Computed values

Ga3Zr2C4 in P63/mmc, hexagonal by r2SCAN => conventional cell volume 223.9 Å³, number of atoms in the cell 18
Ba4AgBi in C2/c by r2SCAN => cell volume V 1144 Å³, number of formula units Z 4